Computed values

Q: What does r2SCAN give for Fe7Pb (space group I4/mmm)?
A: The unit cell volume (16 atoms) is 211.3 Å³.

Q: What does GFN1-xTB (tight binding) give for Mo4 S3 Se5 (space group P3m1, No. 156) (remark: doubtful: it relaxed to a cell whose proportions differ from the given one's by over 8%)?
A: The unit cell volume is 231.1 Å³ and the number of formula units Z is 1.

Task: estimate the PBEsol result for hexagonal tungsten monocarbide (space group P6̄m2, No. 187).
Answer: unit cell volume 20.57 Å³ and number of atoms in the cell 2

Q: What does PET-OMat-S+D3(BJ) (machine-learned potential) give for B1 In2 N5 Sc2 (space group Cm, No. 8)?
A: The unit cell volume is 243.3 Å³ and the number of atoms in the cell is 20.

Q: What does r2SCAN0 give for B5N3PAs (space group Imm2)?
A: The unit cell volume is 163.8 Å³ and the number of atoms in the cell is 20.

Q: What does PBEsol give for Be2 Cd3 S3 Te2 (space group R3m, No. 160)?
A: The unit cell volume (hexagonal axes, Z = 3) is 710.6 Å³ and the volume per atom is 23.69 Å³.

Q: What does HSE06 give for Mo1 Ta2 W1 (space group P4mm, No. 99)?
A: The unit cell volume is 66.76 Å³ and the number of formula units Z is 1.

Task: estimate the PBEsol result for pyrite-type cadmium peroxide.
Answer: unit cell volume 148.8 Å³ and number of atoms in the cell 12

Q: What does r2SCAN give for LaV3SiBi (space group P-6m2)?
A: The unit cell volume (6 atoms) is 124.6 Å³ and the volume per atom is 20.77 Å³.

Task: estimate the r2SCAN result for Ti3NbCN3 (space group R3m).
Answer: unit cell volume (hexagonal axes) 239.0 Å³ and number of atoms in the cell 24

Task: estimate the PBEsol result for Ag1 Ba1 S2 Sc1 Se1 (space group Cmcm, No. 63).
Answer: unit cell volume (Z = 4) 551.2 Å³

Task: estimate the PBEsol result for A15 Nb3Sn (space group Pm-3n).
Answer: unit cell volume 145.2 Å³ and number of formula units Z 2